Simulation summary

Compound  Space group  System  Theory  Remark  Result
Al1 Ga1 Ti1  I4₁/amd, no. 141  -  DFT-r2SCAN  -  mean Ti Bader volume 11.9 Å^3; mean Ga Bader volume 19.3 Å^3; mean Al Bader volume 15.0 Å^3
Ba2 Bi2 O2 Te3  C2/m, no. 12  -  DFT-r2SCAN  -  computed minimum direct energy gap 1.562 eV
Cu2 O5 Y2  Pnma, no. 62  -  DFT-r2SCAN  -  compression modulus 118 GPa
Cu2 Mo1 Se4  P4̄2m, no. 111  nitrogen-for-selenium substitution (NSe), at the allowed chemical potentials that minimize its formation energy  r²SCAN+rVV10 with HSE06 band edges  -  formation energy at the VBM for charge state 0 2.59 eV; formation energy at the VBM for charge state -1 3.19 eV
Mn2PtTe6  P-31m  -  r²SCAN with spin–orbit coupling  -  magnetic anisotropy energy density 3.09 MJ/m³; E_MCA 2.3 meV per magnetic atom; μ₀H_a 24 T; magnetic hardness parameter κ 6.11; theoretical (BH)_max 21 kJ/m³; spin magnetization 0.32 T
Ba2SmInSe5  Cmc21  (010) surface, ending in Se over InSe, from the bulk band edges  r²SCAN+rVV10  4f levels left out  CBM depth below vacuum 4.54 eV
Ir1 Li2 Mg1 O4  P2/m, no. 10  neutral missing lithium atom (VLi) (site 2 of 2), 32-atom simulation cell, with respect to the elemental phases  DFT-PBEsol  doubtful  defect formation energy 3.47 eV
C5H7I3N2  P-1  -  r²SCAN+rVV10  -  electron mass 2° off the c-axis 0.37 mₑ; effective electron mass at 18° to the a direction 29 mₑ
Mo5 Nb6 Pd1  Immm, no. 71  -  DFT-r2SCAN  -  ΔEf -0.14 eV per atom
Ga3 Mg2 Pt1  P6₃/mmc, no. 194  -  DFT-r2SCAN  -  average volume per atom 16.6 Å3/atom
N2 Y3  R3̄m, no. 166  -  r²SCAN+rVV10  -  single-layer strain on separation from the parent crystal -0.3 %; interlayer d-spacing of the bulk 8.72 Å; d_min (interlayer, atom to atom) 3.85 Å
B2 Ba1 Ge1 O6  R3̄, no. 148  -  DFT-r2SCAN  -  B–O nearest-neighbor distance 1.38 Å; Ge–O nearest-neighbor distance 1.89 Å; Ba–O nearest-neighbor distance 2.71 Å
AlB2-type MgB2  P6/mmm  As substituting for Mg, 1 in 18  vdW-DF3-opt1  doubtful: it includes the strain energy of another functional's geometry  substitution energy E_sub 2.44 eV
PtZr2S3Se3  P3m1  -  r²SCAN+rVV10  -  lowest zone-centre optic mode frequency (negative when imaginary) 23.12 1/cm
Ag2 Cu1 F6 Ga1  P2₁/c, no. 14  -  DFT-r2SCAN  -  local magnetic moment on Cu 0.12 μB
BaMg5Zn2  Immm  (103) surface  DFT-r2SCAN  -  γ_surf 0.68 J m⁻²